1. Al8Ca3Pd3 in C2/m, No. 12: DFT-r2SCAN energy above hull 67 meV/atom, cohesive energy 3.97 eV/atom, states at Fermi level 0.25 per eV per atom, unenhanced Sommerfeld coefficient 8.4 mJ/(mol K²), density 4.14 g/cm³
2. AlV6W in Pm-3, No. 200: DFT-r2SCAN energy above hull 75 meV/atom, cohesive energy 5.04 eV/atom, states at Fermi level 0.91 per eV per atom, unenhanced Sommerfeld coefficient 17.28 mJ/(mol K²), density 7.73 g/cm³, formation energy with spin-orbit coupling -0.087 eV/atom
3. Y2V2Fe15 in R-3m: DFT-r2SCAN energy above hull 55 meV/atom, cohesive energy 4.62 eV/atom, states at Fermi level 0.55 per eV per atom, unenhanced Sommerfeld coefficient 24.7 mJ/(mol K²), density 7.00 g/cm³
4. Y2Pd2Ge3 in Cmcm: DFT-r2SCAN energy above hull 4 meV/atom, cohesive energy 4.92 eV/atom, states at Fermi level 0.44 per eV per atom, unenhanced Sommerfeld coefficient 7.28 mJ/(mol K²), density 7.55 g/cm³
5. Cr8Hf3Ti in P3m1, No. 156: DFT-r2SCAN energy above hull 115 meV/atom, cohesive energy 4.19 eV/atom, states at Fermi level 0.55 per eV per atom, unenhanced Sommerfeld coefficient 15.5 mJ/(mol K²), density 9.50 g/cm³, formation energy with spin-orbit coupling 0.108 eV/atom
6. BaMgInSn2 in I-4m2: DFT-r2SCAN energy above hull 21 meV/atom, cohesive energy 3.04 eV/atom, states at Fermi level 0.37 per eV per atom, unenhanced Sommerfeld coefficient 4.35 mJ/(mol K²), density 5.62 g/cm³, formation energy with spin-orbit coupling -0.505 eV/atom
7. LaNb6Sn5 in R-3m, No. 166: DFT-r2SCAN energy above hull 0.0 meV/atom, cohesive energy 5.26 eV/atom, states at Fermi level 0.44 per eV per atom, unenhanced Sommerfeld coefficient 12.4 mJ/(mol K²), density 8.33 g/cm³, formation energy with spin-orbit coupling -0.364 eV/atom
8. Mo8TaTi3 in Immm, No. 71: DFT-r2SCAN energy above hull 1 meV/atom, cohesive energy 5.75 eV/atom, states at Fermi level 0.63 per eV per atom, unenhanced Sommerfeld coefficient 17.9 mJ/(mol K²), density 9.53 g/cm³, formation energy with spin-orbit coupling -0.158 eV/atom